Simulation summary

crystal; symmetry; system; method; defect formation enthalpy ΔH_f [eV]
Fr2TlInF6; Fm-3m, No. 225; neutral indium vacancy, indium-rich environment; r2SCAN; 8.8
Mn3Co4Ni5; Amm2, No. 38; neutral manganese vacancy (next to 6 Co and 6 Ni), 24-atom supercell, referenced to the pure elements; PBEsol; 2.3